Simulation summary

intermetallic ZrZn4 (Imma) | r²SCAN | volume of the conventional unit cell (20 atoms): 317.8 Å³
ordered Mg0.75Cd0.25S (P-4m2) | PET-OMAD-S (machine-learned potential) | volume of the conventional unit cell (8 atoms): 184.5 Å³ | volume per atom: 23.07 Å³
Pb2MgCdSn2Se6 (C2) | GGA-PBEsol (remark: doubtful: it relaxed to a cell whose proportions differ from the given one's by over 8%) | unit-cell volume: 610.8 Å³ | number of atoms in the cell: 24 | volume per atom: 25.45 Å³
Hg2ZnSe2Te (I-4m2) | HSE | unit cell volume: 348.4 Å³ | number of formula units Z: 2 | volume per atom: 29.03 Å³
MgCaSi2O6 (C2/c) | r²SCAN | unit cell volume (Z = 4): 499.6 Å³ | volume per atom: 12.49 Å³
intermetallic Fe2Co (P-3m1) | PET-OMat-S (machine-learned potential) | volume of the conventional unit cell: 68.94 Å³ | number of formula units Z: 2 | volume per atom: 11.49 Å³
HgSO4 (F-43m) | PBE+D3(BJ) | unit cell volume (24 atoms): 622.4 Å³
Y3ScCu4Si4 (C2/m) | PET-OMat-S (machine-learned potential) | unit-cell volume (24 atoms): 430.2 Å³